Mg3CdPo4 [P-43m] | r2SCAN+rVV10 | unit cell volume (8 atoms): 293.5 Å³
Cr3PtN [Pm-3m] | PET-OMat-S (machine-learned potential) | unit cell volume (Z = 1): 58.28 Å³
Ni3Cu2 [R-3m] | EAM (force field) | unit cell volume (hexagonal axes, 15 atoms): 168.9 Å³
Sr2SeTe [R-3m] | DFT-PBEsol | unit cell volume (hexagonal axes): 394.7 Å³ | number of atoms in the cell: 12
layered hexagonal aluminium nitride | DFT-PBEsol | unit cell volume (4 atoms): 39.08 Å³
Al4Pt7Pd5 [#38] | TM | unit cell volume: 463.3 Å³ | number of formula units Z: 2 | volume per atom: 14.48 Å³
Ti3Zr2N5 [R-3m] | DFT (LDA) | unit cell volume (hexagonal axes): 303.6 Å³ | number of atoms in the cell: 30
GdK3Te2O9 [#194] | DFT-r2SCAN | unit cell volume: 455.7 Å³ | number of atoms in the cell: 30
sodium nitrite [#38] | HSEsol | unit cell volume (8 atoms): 102.5 Å³
Si3Ge2Sn [#119] | DFT-PBEsol | unit cell volume: 275.3 Å³ | number of formula units Z: 2
GeMoN2S [P3m1] | DFT-HSE06 | unit cell volume (Z = 1): 73.65 Å³
Al3InSb4 [#156] | DFT-r2SCAN | unit cell volume (8 atoms): 246.5 Å³
YCd5 [#65] | DFT-r2SCAN | unit cell volume (Z = 2): 273.4 Å³
Zr2NaCl6 [#162] | DFT-PBEsol | unit cell volume (9 atoms): 219.7 Å³ | volume per atom: 24.41 Å³
In2GeSe [I-42d] | DFT-PBEsol | unit cell volume (16 atoms): 468.8 Å³
MoMn2F7 [#5] | r2SCAN+U | unit cell volume (Z = 4): 540.4 Å³ | volume per atom: 13.51 Å³
C22H26O6S [#38] | r2SCAN+rVV10 | unit cell volume: 1059 Å³ | number of formula units Z: 2
Cu4As [#87] | N12 | unit cell volume (Z = 2): 123.7 Å³
TaNb4N5 [#187] | PET-OMAD-S (machine-learned potential) | unit cell volume: 106.6 Å³ | number of formula units Z: 1
Cr5P4O16 [#2] | DFT-HSE06 | unit cell volume: 300.5 Å³ | number of formula units Z: 1
Ge4SSe2Te [#65] | HISS | unit cell volume (16 atoms): 359.9 Å³ | volume per atom: 22.50 Å³
IrTc6Si [#187] | DFT-r2SCAN | unit cell volume: 111.4 Å³ | number of formula units Z: 1
Ga8P7As [R3] | optB88-vdW | unit cell volume (hexagonal axes): 953.4 Å³ | number of formula units Z: 3
SrS2O6 [R3] | r2SCAN+D3(BJ) | unit cell volume (hexagonal axes, 27 atoms): 501.4 Å³
KCO2N6 [#2] | DFT-r2SCAN | unit cell volume: 260.0 Å³ | number of atoms in the cell: 20
PbSrF4 [#129] | PBE+D3(BJ) | unit cell volume: 199.6 Å³ | number of formula units Z: 2
AuMgSr2 [#160] | MS-B86bl | unit cell volume (hexagonal axes): 463.1 Å³ | number of formula units Z: 3
Ca5SrTe6 [#12] | DFT-r2SCAN | unit cell volume (24 atoms): 800.2 Å³
In2NiLa [#65] | MACE-MPA-0 (machine-learned potential) | unit cell volume: 387.9 Å³ | number of formula units Z: 4
Ga4InSb5 [#8] | DFT (LDA) | unit cell volume: 584.5 Å³ | number of formula units Z: 2 | volume per atom: 29.23 Å³
WMoS2Se2 [P3m1] | SevenNet-l3i5+D3(BJ) (machine-learned potential) | unit cell volume: 222.3 Å³ | number of formula units Z: 2
Bi3Ba4 [#220] | DFT (LDA) | unit cell volume (Z = 4): 1126 Å³